Calculated properties

Formula	Space group	System	Method	Remark	Defect–defect interaction energy (negative if attractive) [eV]
Si$_{15}$Cl	Cm	dopant pair: middle	DFT-PBEsol	doubtful	-2.189